Simulation summary

Compound & Symmetry & Method & Remark & Result \\
\hline
cubic ZnFe₅O₈ & F-43m & r2SCAN+U & - & volume of the unit cell 608.2 Å³; number of formula units Z 4 \\
tetragonal MnNiSn₄ & P4/mmm & PET-OMat-S (machine-learned potential) & not the ground state & cell volume V (Z = 1) 128.7 Å³ \\
scheelite CaWO₄ & - & DFT-r2SCAN & - & unit cell volume (Z = 4) 311.8 Å³; volume per atom 12.99 Å³ \\
orthorhombic SiZrO₄ & Cmmm & SevenNet-0 (machine-learned potential) & - & conventional cell volume 126.3 Å³; number of formula units Z 2; volume per atom 10.52 Å³ \\
Sc3Ru2Co & Cmmm & DFT-PBEsol & - & unit-cell volume (Z = 2) 185.3 Å³ \\
tetragonal W₂CuNi & P4/mmm & DFT-PBEsol & - & unit cell volume 52.98 Å³; number of atoms in the cell 4 \\
orthorhombic Si₂CGe & Pmm2 & PBEsol+D3 & - & cell volume V (Z = 1) 61.43 Å³ \\
monoclinic LiNi₃AlO₅ & C2/m & r2SCAN+U & - & unit cell volume (Z = 4) 348.0 Å³ \\
orthorhombic CrVTeBr₃ & Ima2 & r2SCAN+U+rVV10 & - & volume of the unit cell (24 atoms) 637.2 Å³ \\
KTlCuCl3 & Cmcm & rev-vdW-DF2 & - & volume of the conventional unit cell (24 atoms) 616.6 Å³; volume per atom 25.69 Å³ \\
BaCa2NP & P4/mmm & SevenNet-l3i5 (machine-learned potential) & - & volume of the unit cell 125.9 Å³; number of formula units Z 1; volume per atom 25.17 Å³ \\
tetragonal La₂Fe₂O₃S₂ & I4/mmm & DFT-PBEsol & - & cell volume 273.7 Å³; number of atoms in the cell 18; volume per atom 15.21 Å³ \\
orthorhombic GaO & Imm2 & PET-OMAD-S (machine-learned potential) & - & unit cell volume (Z = 4) 122.9 Å³; volume per atom 15.36 Å³ \\
hexagonal YAuGe & P-6m2 & DFT-r2SCAN & - & volume of the conventional unit cell 125.2 Å³; number of formula units Z 2 \\
triclinic NbW₃(PO₄)₆ & P1 & r2SCAN+U & - & cell volume V (34 atoms) 480.1 Å³ \\
IrAg2CuAl4 & P3m1 & DFT-PBEsol & - & cell volume V 124.2 Å³; number of atoms in the cell 8; volume per atom 15.52 Å³ \\